hexagonal Ce₃WO₆Cl₃ (No. 176) by r²SCAN+U => electron DOS effective mass 6.7 m0, Nc at room temperature 4.3e+20 cm⁻³, energy separation to the next conduction band of the same spin 0.00 eV, energy of the opposite-spin conduction band minimum above the CBM 0.04 eV, DOS effective mass m*_DOS (holes) 34 m0, NV (300 K) 4.9e+21 cm⁻³
monoclinic RbLiNd₂Mo₄O₁₆ (No. 15) by DFT-r2SCAN => electron DOS effective mass 11 m0, Nc at room temperature 8.9e+20 cm⁻³, energy of the next conduction band above the lowest one 0.00 eV, valence-band hole effective mass 4.8 m0, DOS effective mass m*_DOS (holes) 5.1 m0, NV (300 K) 2.9e+20 cm⁻³
triclinic SbPO₂F₆ (No. 2) by r²SCAN+rVV10 => electron DOS effective mass 0.96 m0, Nc at room temperature 2.3e+19 cm⁻³, energy of the next conduction band above the lowest one 0.68 eV, valence-band hole effective mass 35 m0, DOS effective mass m*_DOS (holes) 18 m0, NV (300 K) 1.9e+21 cm⁻³
orthorhombic Rb₂Mg₃GeAs₄ (No. 21) by r²SCAN+rVV10 => electron DOS effective mass 0.92 m0, Nc at room temperature 2.2e+19 cm⁻³, energy of the next conduction band above the lowest one 1.16 eV, valence-band hole effective mass 0.78 m0, DOS effective mass m*_DOS (holes) 1.5 m0, NV (300 K) 4.6e+19 cm⁻³